Calculated properties

crystal, symmetry, theory, result, measured
Li4Hg3Sn, Im-3m, r2SCAN, magnetic moment 0.00 μB/atom, -
Ta4CN3, R3m, r2SCAN, density 14.83 g/cm³; energy above competing phases 106 meV/atom; cohesive energy 7.81 eV/atom; states at Fermi level 0.29 per eV per atom, -
AlCr3O6, P2, r2SCAN+U, volume 9.4 Å³/atom, -
YbPtF6, R-3, HSE06, calculated least direct gap 2.67 eV, -
Ba, Im-3m, PET-OMAD-S (machine-learned potential), Poisson's ratio (Hill average) 0.195; longitudinal speed of sound in a polycrystal 1.881 km/s; transverse speed of sound in a polycrystal 1.158 km/s; elastic Debye temperature 98.16 K, "Poisson's ratio = 0.28 (bcc, polycrystal, derived from measured elastic moduli), longitudinal speed of sound = 2080 m/s, or 2.08 km/s (295 K), transverse speed of sound = 1160 m/s (295 K), Debye temperature = 110 K (approximate value)"
RuPo2, Pa-3, r2SCAN+rVV10, bulk modulus 106 GPa, -
Sb2O3(TeO3), P2_1, r2SCAN, volume 15.1 Å³/atom, -
TiW3P4, Pm, r2SCAN, width of the hyperbolic range of photon energy 0.00 eV; chroma C* 6; lightness L* 76; redness a* 2; yellowness b* 5; least plasma energy over polarisations 2.58 eV, -